{"formula": "Hf3C2N", "sg": "No. 164", "xc": "r2SCAN+rVV10", "G-modulus [GPa]": 206, "modulus of elasticity [GPa]": 488}
{"formula": "La(H2PO2)3", "sg": "P-1", "xc": "DFT (r2SCAN)", "G-modulus [GPa]": 14.2, "modulus of elasticity [GPa]": 36.9, "lateral contraction ratio ν": 0.30, "density [g/cm3]": 2.84, "modulus of hydrostatic compression [GPa]": 29.3, "elastic anisotropy (universal index)": 1.2}
{"formula": "TiFe8Ru2Si9", "sg": "No. 166", "xc": "DFT (PBEsol)", "G-modulus [GPa]": 128, "modulus of elasticity [GPa]": 331}
{"formula": "La2PtZn", "sg": "P21/m", "xc": "DFT (r2SCAN)", "G-modulus [GPa]": 13, "modulus of elasticity [GPa]": 37}
{"formula": "Ca6Mg(CO3)7", "sg": "No. 148", "xc": "DFT (r2SCAN)", "G-modulus [GPa]": 35, "modulus of elasticity [GPa]": 91}
{"formula": "La3Pt2Au4", "sg": "No. 189", "xc": "DFT (r2SCAN)", "G-modulus [GPa]": 29, "modulus of elasticity [GPa]": 79}
{"formula": "CoScO3", "sg": "No. 161", "xc": "r2SCAN+rVV10", "G-modulus [GPa]": 93, "modulus of elasticity [GPa]": 242}
{"formula": "In3AsTe3", "sg": "No. 8", "xc": "r2SCAN+rVV10", "G-modulus [GPa]": 18, "modulus of elasticity [GPa]": 45}
{"formula": "LiCu3Tc6Te3S8", "sg": "No. 167", "xc": "DFT (r2SCAN)", "G-modulus [GPa]": 20, "modulus of elasticity [GPa]": 52}
{"formula": "wurtzite MgO", "xc": "DFT (r2SCAN)", "G-modulus [GPa]": 48, "modulus of elasticity [GPa]": 126, "measured": "MgO (Fm-3m): Young's modulus = 310 GPa (ceramic, 298 K); MgO (cubic, Fm-3m): shear modulus = 130.3 GPa"}
{"formula": "MnSnS2", "sg": "No. 166", "xc": "DFT (r2SCAN)", "G-modulus [GPa]": 17.8, "modulus of elasticity [GPa]": 48.7, "lateral contraction ratio ν": 0.37, "density [g/cm3]": 4.63, "modulus of hydrostatic compression [GPa]": 59.8, "elastic anisotropy (universal index)": 5.6}
{"formula": "Hf2FeSi2", "sg": "C2/m", "xc": "DFT (r2SCAN)", "G-modulus [GPa]": 105, "modulus of elasticity [GPa]": 256, "lateral contraction ratio ν": 0.22, "density [g/cm3]": 9.95, "modulus of hydrostatic compression [GPa]": 154, "elastic anisotropy (universal index)": 0.30}
{"formula": "In4SnSe4", "sg": "No. 205", "xc": "DFT (r2SCAN)", "G-modulus [GPa]": 16, "modulus of elasticity [GPa]": 40}
{"formula": "K6Be4O(CO3)6", "sg": "No. 148", "xc": "DFT (r2SCAN)", "G-modulus [GPa]": 11.4, "modulus of elasticity [GPa]": 30.4, "lateral contraction ratio ν": 0.34, "density [g/cm3]": 2.17, "modulus of hydrostatic compression [GPa]": 31.3, "elastic anisotropy (universal index)": 0.46}
{"formula": "CaY2ZrO6", "sg": "No. 146", "xc": "DFT (r2SCAN)", "G-modulus [GPa]": 64.9, "modulus of elasticity [GPa]": 169, "lateral contraction ratio ν": 0.30, "density [g/cm3]": 4.79, "modulus of hydrostatic compression [GPa]": 136, "elastic anisotropy (universal index)": 0.25}
{"formula": "RuRhAl2", "sg": "P4/mmm", "xc": "DFT (r2SCAN)", "G-modulus [GPa]": 129, "modulus of elasticity [GPa]": 324, "lateral contraction ratio ν": 0.25, "density [g/cm3]": 8.12, "modulus of hydrostatic compression [GPa]": 219, "elastic anisotropy (universal index)": 0.00}
{"formula": "UBN", "sg": "No. 63", "xc": "DFT (r2SCAN)", "G-modulus [GPa]": 145, "modulus of elasticity [GPa]": 348}
{"formula": "Ba2Sb2O5", "sg": "P21/c", "xc": "DFT (r2SCAN)", "G-modulus [GPa]": 27.3, "modulus of elasticity [GPa]": 69.2, "lateral contraction ratio ν": 0.27, "density [g/cm3]": 6.12, "modulus of hydrostatic compression [GPa]": 41.2, "elastic anisotropy (universal index)": 1.6}
{"formula": "Na5P3O10·6H2O", "sg": "P-1", "xc": "r2SCAN+rVV10", "G-modulus [GPa]": 14.8, "modulus of elasticity [GPa]": 39.2, "lateral contraction ratio ν": 0.33, "density [g/cm3]": 2.16, "modulus of hydrostatic compression [GPa]": 37.6, "elastic anisotropy (universal index)": 0.68, "measured": "density = 2.12 g/cm³"}
{"formula": "Mg6AgIn", "sg": "P-6m2", "xc": "DFT (r2SCAN)", "G-modulus [GPa]": 25.5, "modulus of elasticity [GPa]": 65.1, "lateral contraction ratio ν": 0.28, "density [g/cm3]": 3.65, "modulus of hydrostatic compression [GPa]": 48.5, "elastic anisotropy (universal index)": 0.05}
{"formula": "Cu2TaGe", "sg": "No. 123", "xc": "DFT (r2SCAN)", "G-modulus [GPa]": 83.0, "modulus of elasticity [GPa]": 215, "lateral contraction ratio ν": 0.30, "density [g/cm3]": 11.3, "modulus of hydrostatic compression [GPa]": 176, "elastic anisotropy (universal index)": 0.31}
{"formula": "Ba2Pt6CuSi", "sg": "No. 166", "xc": "DFT (r2SCAN)", "G-modulus [GPa]": 36.0, "modulus of elasticity [GPa]": 98.2, "lateral contraction ratio ν": 0.37, "density [g/cm3]": 12.3, "modulus of hydrostatic compression [GPa]": 122, "elastic anisotropy (universal index)": 0.54}
{"formula": "CuPdIrS4", "sg": "No. 74", "xc": "DFT (r2SCAN)", "G-modulus [GPa]": 47.0, "modulus of elasticity [GPa]": 124, "lateral contraction ratio ν": 0.32, "density [g/cm3]": 6.72, "modulus of hydrostatic compression [GPa]": 114, "elastic anisotropy (universal index)": 0.05}
{"formula": "RbAuPo", "sg": "Pmma", "xc": "r2SCAN+rVV10", "G-modulus [GPa]": 10, "modulus of elasticity [GPa]": 25}
{"formula": "ordered Bi2Te2.5S0.5", "sg": "No. 166", "xc": "r2SCAN+rVV10", "G-modulus [GPa]": 19, "modulus of elasticity [GPa]": 46}
{"formula": "Sc7GeS5", "sg": "Cmcm", "xc": "DFT (r2SCAN)", "G-modulus [GPa]": 54.6, "modulus of elasticity [GPa]": 139, "lateral contraction ratio ν": 0.27, "density [g/cm3]": 3.77, "modulus of hydrostatic compression [GPa]": 99.9, "elastic anisotropy (universal index)": 0.30}
{"formula": "YIrF6", "sg": "R-3", "xc": "DFT (r2SCAN)", "G-modulus [GPa]": 15.6, "modulus of elasticity [GPa]": 35.4, "lateral contraction ratio ν": 0.13, "density [g/cm3]": 5.50, "modulus of hydrostatic compression [GPa]": 12.1, "elastic anisotropy (universal index)": 6.0}
{"formula": "Zn3InGaO6", "sg": "No. 160", "xc": "DFT (r2SCAN)", "G-modulus [GPa]": 54.4, "modulus of elasticity [GPa]": 147, "lateral contraction ratio ν": 0.35, "density [g/cm3]": 6.13, "modulus of hydrostatic compression [GPa]": 167, "elastic anisotropy (universal index)": 0.15}
{"formula": "Ga3O3(AsO4)", "sg": "R3m", "xc": "DFT (r2SCAN)", "G-modulus [GPa]": 66, "modulus of elasticity [GPa]": 175}
{"formula": "Nb3Ni5Sb5", "sg": "No. 5", "xc": "DFT (r2SCAN)", "G-modulus [GPa]": 64.3, "modulus of elasticity [GPa]": 164, "lateral contraction ratio ν": 0.28, "density [g/cm3]": 7.71, "modulus of hydrostatic compression [GPa]": 123, "elastic anisotropy (universal index)": 0.05}
{"formula": "K4Sc14S21", "sg": "C2/m", "xc": "DFT (r2SCAN)", "G-modulus [GPa]": 30, "modulus of elasticity [GPa]": 74}
{"formula": "YZr3Ir2", "sg": "No. 227", "xc": "DFT (r2SCAN)", "G-modulus [GPa]": 29, "modulus of elasticity [GPa]": 79}